| Formula | Symmetry | Functional | Result |
|---|---|---|---|
| CuTiSe$_{2}$ | Cm | DFT (r2SCAN) | volume of the conventional unit cell (16 atoms) 311.2 Å³ |
| Ni$_{7}$Pt$_{24}$Bi | Pm-3m | DFT (r2SCAN) | volume of the conventional unit cell 473.3 Å³; number of atoms in the cell 32 |